DFT results

| Compound | Space group | Case | Functional | Remark | Result |
|---|---|---|---|---|---|
| Sr2Au4SnSb3 | P-4m2, no. 115 | - | r²SCAN+rVV10 | - | resistivity times mean free path along worst axis 32.9 ×10⁻¹⁶ Ω m² |
| NaSnBrCl2 | P21/m, no. 11 | - | r²SCAN+rVV10 | - | nearest neighbours (Sn–Cl) 2.62 Å; nearest neighbours (Na–Cl) 2.74 Å; nearest neighbours (Na–Br) 2.81 Å |
| trizinc diborate (Zn3(BO3)2) | P-1, no. 2 | holes | HSE06+SOC | - | highest power factor over relaxation time (300 K) 9.2 ×10¹⁰ W/(m K² s); highest power factor over relaxation time (600 K) 12 ×10¹⁰ W/(m K² s); highest power factor over relaxation time (900 K) 13 ×10¹⁰ W/(m K² s) |
| FeCo3Al4 | Im-3m, no. 229 | - | r2SCAN | - | shear modulus 147 GPa; Young's modulus 354 GPa |
| Cs2NaAg3F12 | R-3, no. 148 | - | r²SCAN shifted to the HSE06 gap | - | refractive index at long wavelengths 1.64; electronic permittivity 2.70; refractive index at 589 nm 1.68; birefringence at long wavelengths 0.118; birefringence at 589 nm 0.131; Abbe number 23 |
| CoRh2Te4 | C2/m, no. 12 | - | r2SCAN | metallic, and in good metals electrons carry most of the heat | bulk over shear modulus 1.75; longitudinal sound speed 3.82 km/s; transverse sound speed 2.18 km/s; mean sound speed 2.42 km/s; Debye temperature 257 K; minimum lattice thermal conductivity 0.58 W/(m K) |
| Na4LiBiO5 | C2/m, no. 12 | - | r2SCAN | - | electron mass (at 8° from c) 0.35 m_e; electron mass (along b) 0.49 m_e; electron mass (at 8° from the normal to the bc plane) 0.57 m_e |
| Sc2O2S | P-3m1 | electrons | HSE06+SOC | - | highest power factor over relaxation time (300 K) 7.3 ×10¹⁰ W/(m K² s); highest power factor over relaxation time (600 K) 20 ×10¹⁰ W/(m K² s); highest power factor over relaxation time (900 K) 34 ×10¹⁰ W/(m K² s) |
| γ-trigermanium tetranitride | Fd-3m, no. 227 | at a temperature of 600 K | r2SCAN | - | frequency below which heat is carried (50%) 83 cm-1; frequency below which heat is carried (90%) 246 cm-1 |
| Y2TiIr2 | C2/c, no. 15 | - | r2SCAN | - | reflectance (450 nm) 49 %; reflectance (550 nm) 47 %; reflectance (633 nm) 49 %; reflectance (650 nm) 49 % |
| Ir2B | P63/mmc, no. 194 | - | r2SCAN | - | energy of formation -0.15 eV per atom |
| C9H6F3NOS | P21, no. 4 | - | HSE06 | - | calculated band gap 4.34 eV |